orthorhombic Fe₃Ti₅ [No. 71]; r2SCAN; total magnetic moment per formula unit: 0.00 μB
Mg4Te3Se [P-43m]; r2SCAN+rVV10; total magnetic moment per formula unit: 0.00 μB
Mg4HgS5 [Cmc21]; r2SCAN; total magnetic moment per formula unit: 0.00 μB
rhombohedral Pt₂RbSe₃ [No. 166]; PBE; total magnetic moment per formula unit: 0.00 μB
tetragonal In₈AgCuMn₂ [No. 89]; PBE; total magnetic moment per formula unit: 0.05 μB
rhombohedral MoZn₂NiO₆ [No. 146]; PBE+U; total magnetic moment per formula unit: 0.00 μB
Eu2Pd3AuSi4 [P-4m2]; PBE+U; total magnetic moment per formula unit: 0.00 μB
orthorhombic PtFeLa₂Si₄ [No. 38]; r2SCAN; total magnetic moment per formula unit: 0.00 μB
EuAsO2Cl [P21/m]; r2SCAN; total magnetic moment per formula unit: 7.0 μB
V4Ru11Ge5 [R-3m]; PBE (remark: another spin order may be lower); total magnetic moment per formula unit: 1.64 μB
cubic GaPtFe₂ [No. 216]; r2SCAN; total magnetic moment per formula unit: 5.57 μB
orthorhombic Zn₂SrO₃ [No. 71]; r2SCAN; total magnetic moment per formula unit: 0.00 μB